Formula; Symmetry; Theory; Bare plasma frequency ω_pl [eV]; v_F,rms [×10⁵ m/s]; Bulk resistivity × electron mean free path [×10⁻¹⁶ Ω m²]; Lowest free-carrier plasma energy [eV]; ħω_p (max) [eV]; ρλ along the most favorable axis [×10⁻¹⁶ Ω m²]
Pd4Pt; R-3m, no. 166; DFT (r2SCAN); 6.96; 4.31; 5.60; 6.24; 7.29; 5.15
LiEu3O4; Pnma; DFT (r2SCAN); 0.45; 0.28; 72.9; 0.33; 0.60; 41.0
FeNiRh; I4mm, no. 107; DFT (r2SCAN); 5.25; 3.43; 11.2; 5.13; 5.48; 10.8
BaLaPd2Sb2; P-3m1; r2SCAN+rVV10; 3.24; 6.34; 30.8; 0.49; 3.95; 20.7